crystal; space group; functional; remark; net moment per formula unit [μB]
VFe2Sn3; Cmmm; r2SCAN meta-GGA; another spin order may be lower; 6.27
AlTe; P63/mmc; vdW-DF3-opt2; -; 0.00
BaLa(BO3)2; R-3; r2SCAN meta-GGA; -; 1.0
BaNiAl4; Pmma; r2SCAN meta-GGA; -; 0.00
lead palladium bromide PbPdBr6; C2/c, No. 15; r2SCAN meta-GGA; -; 0.00
CsBa4Ag4 intermetallic; Pmmn, No. 59; r2SCAN+rVV10; -; 0.00
K2VBr6; Fm-3m; GGA-PBEsol; another spin order may be lower; 1.00
copper platinum chromium sulfide CuPt3CrS5; P3m1, No. 156; r2SCAN+rVV10; -; 2.54
cubic tin telluride; -; GGA-PBEsol; -; 0.00
Hf2CoGa8; P4/mmm; r2SCAN meta-GGA; -; 0.00
NbSbO4; Pna21, No. 33; r2SCAN meta-GGA; -; 0.00
CdPuPN; R-3m, No. 166; r2SCAN meta-GGA; -; 0.00
silicon monoselenide (SiSe); Cmcm, No. 63; r2SCAN+D4; -; 0.00
barium strontium tin selenide BaSr2SnSe4; Cm, No. 8; r2SCAN meta-GGA; -; 0.00
Co3FePdNi3 intermetallic; P4mm, No. 99; GGA-PBEsol; another spin order may be lower; 10.13
ZrTeI; P-1, No. 2; r2SCAN+rVV10; the magnetic order is undecided; 0.00
HfFeRuSn intermetallic; F-43m, No. 216; r2SCAN meta-GGA; -; 0.00
NiAg3SbO5; C2/m, No. 12; r2SCAN meta-GGA; the magnetic order is undecided; 2.0
Cd2TeSe; P-4m2, No. 115; HSE06+D3; -; 0.00
Hf2CSb; P63/mmc, No. 194; r2SCAN meta-GGA; -; 0.00
copper nickel oxide CuNiO2; C2/m, No. 12; r2SCAN+U; -; 0.00
chromium tantalum niobium carbide CrTa4NbC6; P2/m, No. 10; PBEsol+SOC; another spin order may be lower; 1.83
manganese iron selenide MnFe2Se3; I-4m2, No. 119; r2SCAN meta-GGA; -; 0.00
potassium zirconium sulfide KZr5S8; C2/m, No. 12; r2SCAN meta-GGA; the magnetic order is undecided; 0.00
cesium thallium scandium bromide Cs2TlScBr6; Fm-3m, No. 225; r2SCAN+rVV10; -; 0.00
discandium carbide (Sc2C); P-3m1, No. 164; GGA-PBEsol; -; 0.00
CdMgNd2Fr2Po6; Amm2, No. 38; r2SCANh; 4f moments left out; 0.00
Nb2HgZn5 intermetallic; P4/mmm, No. 123; r2SCAN+rVV10; -; 0.00
FeTeSe; Pmn21, No. 31; r2SCAN+rVV10; -; 0.00
MnPdNi5; Imm2; r2SCAN meta-GGA; another spin order may be lower; 7.63
potassium lithium thorium oxide KLi3ThO4; Pnma, No. 62; r2SCAN meta-GGA; -; 0.00
K2Ni6O7; P42/mnm; r2SCAN meta-GGA; -; 0.00